## Mg₆Ga₂N (Fm3̄m, #225)
r2SCAN-L results
mean atomic volume: 17.2 Å³/atom

## Hg₃WN₄ (I4̄2m, #121), under uniaxial strain of -1% in the [001] direction
r²SCAN results
mean atomic volume: 16.1 Å³/atom